* Mg7Ga5Sn intermetallic (space group Imm2): r2SCAN electric field gradient Vzz at Sn 5.64 ×10²¹ V/m², EFG asymmetry (Sn) 0.08
* C2H5ClN6PbS (space group P2_1/c): r²SCAN+rVV10 electric field gradient Vzz at Cl 3.11 ×10²¹ V/m², EFG asymmetry (Cl) 0.68, absolute value of eQV_zz/h at the chlorine nucleus 6.15 MHz, highest pure quadrupole resonance frequency of chlorine 3.30 MHz
* C6H6Cl2N2OPd (space group P21/c): r²SCAN+rVV10 electric field gradient Vzz at O 21.1 ×10²¹ V/m², EFG asymmetry (O) 0.71, absolute value of eQV_zz/h at the oxygen nucleus 13.1 MHz, highest pure quadrupole resonance frequency of oxygen 3.63 MHz
* Ti3FeAl3Ge2 (space group P-62m): r2SCAN electric field gradient Vzz at Ti -2.77 ×10²¹ V/m², EFG asymmetry (Ti) 0.27, absolute value of eQV_zz/h at the titanium nucleus 16.5 MHz, highest pure quadrupole resonance frequency of titanium 3.52 MHz, electric field gradient Vzz at Fe 0.35 ×10²¹ V/m², EFG asymmetry (Fe) 0.00
* CaPtAl9 intermetallic (space group P6_3/mmc): r2SCAN electric field gradient Vzz at Ca -0.95 ×10²¹ V/m², EFG asymmetry (Ca) 0.00, absolute value of eQV_zz/h at the calcium nucleus 0.940 MHz, highest pure quadrupole resonance frequency of calcium 0.201 MHz
* RbIn(SeO3)2 (space group Pnma): r2SCAN electric field gradient Vzz at Rb 3.36 ×10²¹ V/m², EFG asymmetry (Rb) 0.09, absolute value of eQV_zz/h at the rubidium nucleus 10.9 MHz, highest pure quadrupole resonance frequency of rubidium 5.44 MHz, electric field gradient Vzz at In 1.86 ×10²¹ V/m², EFG asymmetry (In) 0.89
* Na3SrEu2Sb2As (space group Amm2): r²SCAN+rVV10 electric field gradient Vzz at Sr 4.40 ×10²¹ V/m², EFG asymmetry (Sr) 0.28, absolute value of eQV_zz/h at the strontium nucleus 32.5 MHz, highest pure quadrupole resonance frequency of strontium 5.38 MHz, electric field gradient Vzz at Eu 8.63 ×10²¹ V/m², EFG asymmetry (Eu) 0.09
* lithium yttrium copper arsenide (LiYCu2As2) (space group P-3m1): r2SCAN electric field gradient Vzz at Li 0.03 ×10²¹ V/m², electric field gradient Vzz at Y 0.21 ×10²¹ V/m², EFG asymmetry (Y) 0.00, electric field gradient Vzz at Cu 2.54 ×10²¹ V/m², EFG asymmetry (Cu) 0.00, absolute value of eQV_zz/h at the copper nucleus 13.5 MHz
* lanthanum ruthenium platinum silicide (La2RuPt3Si4) (space group P-4m2): r2SCAN electric field gradient Vzz at La 4.35 ×10²¹ V/m², EFG asymmetry (La) 0.25, absolute value of eQV_zz/h at the lanthanum nucleus 21.7 MHz, highest pure quadrupole resonance frequency of lanthanum 4.61 MHz, EFG asymmetry (Ru) 0.00
* AgPtH2Cl8 (space group C2/m): r²SCAN+rVV10 electric field gradient Vzz at Ag -12.3 ×10²¹ V/m², EFG asymmetry (Ag) 0.30, electric field gradient Vzz at H 1.86 ×10²¹ V/m², EFG asymmetry (H) 0.05, absolute value of eQV_zz/h at the hydrogen nucleus 0.129 MHz, highest pure quadrupole resonance frequency of hydrogen 0.098 MHz
* zirconium tungsten boride (ZrWB2) (space group Amm2): r2SCAN electric field gradient Vzz at Zr -0.53 ×10²¹ V/m², EFG asymmetry (Zr) 0.76, absolute value of eQV_zz/h at the zirconium nucleus 2.24 MHz, highest pure quadrupole resonance frequency of zirconium 0.615 MHz, electric field gradient Vzz at W 8.61 ×10²¹ V/m², EFG asymmetry (W) 0.13
* CsBe2InF8 (space group C2/m): r2SCAN electric field gradient Vzz at Cs -4.78 ×10²¹ V/m², EFG asymmetry (Cs) 0.79, absolute value of eQV_zz/h at the cesium nucleus 0.396 MHz, highest pure quadrupole resonance frequency of cesium 0.079 MHz, electric field gradient Vzz at Be -0.42 ×10²¹ V/m², EFG asymmetry (Be) 0.08